DFT results

Nb₃SbTe₃ (space group P6₃/m, no. 176) | r2SCAN+rVV10 | volume of the unit cell (14 atoms) 358.8 Å³
AgCu5Al2 (space group R-3m) | PET-OMAD-S (machine-learned potential) | conventional cell volume (hexagonal axes, Z = 3) 305.7 Å³ | volume per atom 12.74 Å³
BaPbSn₂O₆ (space group Imm2, no. 44) | MACE-MPA-0 (machine-learned potential) | conventional cell volume (Z = 2) 287.2 Å³
thallium(I) orthovanadate (space group I-43m, no. 217) | LDA | unit cell volume (16 atoms) 281.1 Å³ | volume per atom 17.57 Å³
LiHg₂TlS₄ (space group I-42m, no. 121) | r²SCAN | conventional cell volume (Z = 2) 398.2 Å³
Co (space group Fm-3m) | r²SCAN | conventional cell volume (4 atoms) 43.40 Å³
BaCdOS (space group P63mc) | PBEsol+U | unit cell volume 184.7 Å³ | number of atoms in the cell 8
TiPdSi₂ (space group Pmn2₁, no. 31) | MACE-MPA-0 (machine-learned potential) | unit cell volume (8 atoms) 113.8 Å³
Zn₆S₅Se (space group C2, no. 5) | PET-OMat-S (machine-learned potential) | unit cell volume 497.7 Å³ | number of formula units Z 2
LaNi₂In₂ (space group C2/m, no. 12) | r²SCAN | cell volume V (Z = 2) 205.4 Å³
Ni₄Pd₁₃Sn₃ (space group P4/mmm, no. 123) | PBEsol | unit cell volume 289.0 Å³ | number of atoms in the cell 20 | volume per atom 14.45 Å³
CrHfNSe₂ (space group P2₁/m, no. 11) | r2SCAN+rVV10 | unit cell volume (60 atoms) 1042 Å³
In₂AlGaO₆ (space group R3, no. 146) | MACE-MPA-0+D3(BJ) (machine-learned potential) | cell volume (hexagonal axes) 323.3 Å³ | number of atoms in the cell 30 | volume per atom 10.78 Å³
BaCuSb (space group P6₃/mmc, no. 194) | PET-MAD-S 1.6 (machine-learned potential) | unit cell volume 175.3 Å³ | number of formula units Z 2
Y2TiSiO7 (space group Cm) | MACE-MPA-0 (machine-learned potential) | unit cell volume 315.1 Å³ | number of atoms in the cell 22 | volume per atom 14.32 Å³
Li₃Sc₃TiS₈ (space group R-3m, no. 166) | r²SCAN | volume of the unit cell (hexagonal axes) 841.5 Å³ | number of atoms in the cell 45 | volume per atom 18.70 Å³
cuprous oxide (space group Pn-3m, no. 224) | r2SCAN+rVV10 | unit-cell volume 75.66 Å³ | number of atoms in the cell 6 | volume per atom 12.61 Å³
PbSrSn₂O₆ (space group Fm-3m, no. 225) | MACE-MPA-0 (machine-learned potential) | cell volume 556.2 Å³ | number of atoms in the cell 40
CaMgF₄ (space group P4/mmm, no. 123) | PBEsol | unit-cell volume (6 atoms) 70.09 Å³ | volume per atom 11.68 Å³
Cd₃Sc₃As₃SeS₂ (space group Cm, no. 8) | PBE0 | unit cell volume (Z = 2) 659.8 Å³
Ru3PdAl4 (space group Pmmm) | r²SCAN | cell volume V (Z = 1) 107.2 Å³ | volume per atom 13.41 Å³
Ti₃S (space group Cmcm, no. 63) | r²SCAN | unit cell volume (Z = 4) 241.8 Å³
Zn2Mo3O8 (space group P63mc) | rev-vdW-DF2 | volume of the conventional unit cell 288.6 Å³ | number of atoms in the cell 26 | volume per atom 11.10 Å³
VNbN₂ (space group P6₃/mmc, no. 194) | PET-OMat-S (machine-learned potential) | cell volume (Z = 2) 78.96 Å³